Computed values

Within DFT (r2SCAN), tetragonal Cu$_{2}$ScInO$_{2}$Te$_{2}$ [P4mm, No. 99] is found to have a unit cell volume (Z = 1) of 142.3 Å³.
rhombohedral ScCuS$_{2}$ [R3m, No. 160] was studied in DFT (r2SCAN), where its unit cell volume (hexagonal axes) equals 222.4 Å³, its number of formula units Z equals 3 and its volume per atom equals 18.53 Å³.
Within DFT (PBE), monoclinic GaCsSe$_{3}$ [P2$_{1}$/c, No. 14] is found to have a unit cell volume of 716.8 Å³ and a number of atoms in the cell of 20.
Within AM05, tetragonal Cr$_{8}$WTaHf$_{2}$ [P$\bar{4}$m2, No. 115] is found to have a unit cell volume (Z = 1) of 162.3 Å³.
Within DFT (PBE), tetragonal PtTh$_{2}$C$_{2}$ [I4/mmm, No. 139] is found to have a unit cell volume of 183.5 Å³ and a number of formula units Z of 2.
monoclinic Sn$_{2}$Pb$_{3}$Se$_{2}$S$_{3}$ [C2/m, No. 12] was studied in DFT (r2SCAN), where its unit cell volume (20 atoms) equals 539.4 Å³.
Within DFT (r2SCAN), orthorhombic NiRu$_{2}$Si$_{6}$ [Immm, No. 71] is found to have a unit cell volume (18 atoms) of 251.8 Å³.
monoclinic Zn$_{2}$La$_{3}$Si$_{4}$ [C2/m, No. 12] was studied in DFT (r2SCAN), where its unit cell volume (Z = 2) equals 396.4 Å³.
HfZr6TiN8 [P2/m] was studied in PET-OMat-S (machine-learned potential), where its unit cell volume equals 188.6 Å³ and its number of atoms in the cell equals 16.
Within DFT (PBEsol), Ta2Mo [Fmmm] is found to have a unit cell volume of 201.7 Å³, a number of atoms in the cell of 12 and a volume per atom of 16.81 Å³.
hexagonal SnNi$_{7}$ [P$\bar{6}$m2, No. 187] was studied in DFT-LDA, where its unit cell volume (Z = 1) equals 88.58 Å³ and its volume per atom equals 11.07 Å³.
cubic ordered Mg$_{1.5}$Zn$_{1.5}$P$_{2}$ [P$\bar{4}$3m, No. 215] was studied in DFT (PBE), where its unit cell volume equals 199.3 Å³ and its number of atoms in the cell equals 10.
monoclinic Zn$_{2}$Ba$_{2}$SeS$_{3}$ [Pm, No. 6] was studied in MACE-MPA-0 (machine-learned potential), where its unit cell volume equals 272.8 Å³ and its number of formula units Z equals 1.
Within r²SCAN+rVV10, trigonal MgBiSbO$_{6}$ [P321, No. 150] is found to have a unit cell volume (27 atoms) of 316.4 Å³.
C15 Cr2Zr [Fd-3m] was studied in optPBE-vdW, where its unit cell volume (24 atoms) equals 363.6 Å³.
cubic ZnMgC [F$\bar{4}$3m, No. 216] was studied in hybrid DFT (HSE06), where its unit cell volume equals 145.7 Å³ and its number of atoms in the cell equals 12.
trigonal WNbGeC$_{3}$ [P3m1, No. 156] was studied in hybrid DFT (HSE06), where its unit cell volume equals 77.08 Å³ and its number of formula units Z equals 1.
zinc-blende MnSe [F-43m] was studied in MACE-MPA-0 (machine-learned potential) (remark: not the ground state), where its unit cell volume equals 214.5 Å³ and its number of atoms in the cell equals 8.
rhombohedral Fe$_{7}$Re$_{4}$Ti$_{2}$ [R$\bar{3}$m, No. 166] was studied in DFT-LDA, where its unit cell volume (hexagonal axes, 39 atoms) equals 462.9 Å³.
NaYTe4O10 [P42/nbc] was studied in hybrid DFT (HSE06), where its unit cell volume equals 1093 Å³ and its number of formula units Z equals 4.
monoclinic HfO$_{2}$ was studied in DFT (PBE), where its unit cell volume (12 atoms) equals 141.8 Å³.
PrCr2Si2C [P4/mmm] was studied in DFT (PBE), where its unit cell volume (Z = 1) equals 86.76 Å³.
Within BEEF-vdW, cubic Mg$_{3}$Ga [Pm$\bar{3}$m, No. 221] is found to have a unit cell volume (4 atoms) of 83.13 Å³ and a volume per atom of 20.78 Å³.
Within hybrid DFT (HSE06), orthorhombic HgSrSb$_{2}$O$_{7}$ [Imma, No. 74] is found to have a unit cell volume of 575.1 Å³, a number of atoms in the cell of 44 and a volume per atom of 13.07 Å³.
Within PET-OMat-S (machine-learned potential), Ca2Mn2CuNiAs4 [I212121] is found to have a unit cell volume (40 atoms) of 709.2 Å³.
Within DFT (r2SCAN), orthorhombic Nb$_{3}$Ta$_{3}$Si$_{4}$ [Amm2, No. 38] is found to have a unit cell volume of 315.2 Å³, a number of formula units Z of 2 and a volume per atom of 15.76 Å³.
AgCu7Ga8O16 [C2/m] was studied in r²SCANh, where its unit cell volume (Z = 2) equals 700.8 Å³ and its volume per atom equals 10.95 Å³.
PbGeSi14 [P-42m] was studied in PET-OMAD-S (machine-learned potential), where its unit cell volume equals 337.9 Å³ and its number of atoms in the cell equals 16.
Within DFT (r2SCAN), monoclinic Ge$_{3}$HfO$_{8}$ [P2/m, No. 10] is found to have a unit cell volume (12 atoms) of 121.2 Å³.
rhombohedral MnCdAu$_{2}$Cl$_{6}$ [R3, No. 146] was studied in DFT (PBEsol), where its unit cell volume (hexagonal axes, Z = 3) equals 692.7 Å³.
Within DFT (PBE), tetragonal MnLi$_{4}$Na$_{2}$Cl$_{8}$ [I4/mmm, No. 139] is found to have a unit cell volume of 622.0 Å³ and a number of formula units Z of 2.
α-TiNI [Pmmn] was studied in optB86b-vdW, where its unit cell volume (Z = 2) equals 124.8 Å³ and its volume per atom equals 20.80 Å³.